Simulation summary

LiGe3N4 [Pbca] / r2SCAN, of the electrons alone, at long wavelengths / refr. index: 2.264 / optical birefringence: 0.081
LiMnTiO4 [P4322, #95] / HSE06, on the structure from r2SCAN, of the electrons alone, at long wavelengths / refr. index: 2.083 / optical birefringence: 0.161